With r²SCAN+rVV10, we obtain for Cs2Hf2O5 (space group C2/m) a unit cell volume of 359.3 Å³, a number of formula units Z of 2 and a volume per atom of 19.96 Å³.
Calculations on Al4Co4Ni4Cu3Ag (space group Immm) with MACE-MPA-0 (machine-learned potential) yield a unit cell volume (Z = 2) of 384.2 Å³.
With MACE-MPA-0 (machine-learned potential), we obtain for Nb (space group Im-3m) a unit cell volume of 36.50 Å³ and a number of atoms in the cell of 2.
With DFT (PBEsol), we obtain for Mo2CrWB16 (space group P-1) a unit cell volume of 163.2 Å³, a number of atoms in the cell of 20 and a volume per atom of 8.158 Å³.
Calculations on Hg2Zn2SSe3 (space group Pm) with Stillinger-Weber (force field) yield a unit cell volume (8 atoms) of 196.9 Å³.
With DFT (PBEsol), we obtain for Ge3Si (space group C2/m) a unit cell volume (16 atoms) of 351.9 Å³.
With PET-OMat-S (machine-learned potential), we obtain for Sc3AlN4 (space group R-3m) a unit cell volume (hexagonal axes) of 258.2 Å³ and a number of atoms in the cell of 24.
Calculations on MnCoZn6 (space group Fm-3m) with MACE-MPA-0 (machine-learned potential) yield a unit cell volume of 432.1 Å³ and a number of atoms in the cell of 32.
Calculations on ScIn5GaAl5TeS17 (space group P1) with HSE06 hybrid DFT yield a unit cell volume of 739.2 Å³ and a number of atoms in the cell of 30.
With r²SCANh, we obtain for AlVW2O8 (space group P2/c) a unit cell volume of 243.8 Å³ and a number of formula units Z of 2.
With HSE06 hybrid DFT, we obtain for CaMg2N2O8 (space group P-3) a unit cell volume (13 atoms) of 153.7 Å³.
With DFT (PBEsol), we obtain for TlYS2 (space group R-3m) a unit cell volume (hexagonal axes) of 300.5 Å³ and a number of formula units Z of 3.
With r2SCAN meta-GGA, we obtain for YMoB4 (space group Cmmm) a unit cell volume (Z = 4) of 254.2 Å³.
Calculations on CdMg3O4 (space group P-4m2) with AM05 yield a unit cell volume of 103.8 Å³, a number of formula units Z of 1 and a volume per atom of 12.98 Å³.
Calculations on Pt2Co2SiGe3 (space group Pm) with PET-OMat-S (machine-learned potential) yield a unit cell volume (8 atoms) of 117.5 Å³ and a volume per atom of 14.68 Å³.
With r2SCAN meta-GGA, we obtain for SrCuZn2In (space group Imm2) a unit cell volume of 210.9 Å³ and a number of formula units Z of 2.
With r2SCAN meta-GGA, we obtain for W7Ge3 (space group P4/mmm) a unit cell volume of 164.0 Å³ and a number of formula units Z of 1.
Calculations on 2H-ScCuO2 (space group P63/mmc) with DFT (PBEsol) yield a unit cell volume (Z = 2) of 100.2 Å³ and a volume per atom of 12.53 Å³.
Calculations on GaCoF6 (space group R-3) with DFT (PBEsol) yield a unit cell volume (hexagonal axes) of 282.6 Å³ and a number of atoms in the cell of 24.
With MACE-MPA-0 (machine-learned potential), we obtain for SmO2 (space group C2/m) a unit cell volume (12 atoms) of 169.6 Å³.
Calculations on white tin (Sn) with PET-OMat-S (machine-learned potential) yield a unit cell volume of 113.9 Å³ and a number of atoms in the cell of 4.
Calculations on Mn2V3O8 (space group P4332) with r²SCAN+U yield a unit cell volume of 605.8 Å³, a number of atoms in the cell of 52 and a volume per atom of 11.65 Å³.
With PBE+D3(BJ), we obtain for Janus SnSSe (space group P3m1) a unit cell volume (3 atoms) of 72.10 Å³.
Calculations on BaTlH (space group Cmcm) with r2SCAN meta-GGA yield a unit cell volume of 342.0 Å³ and a number of formula units Z of 4.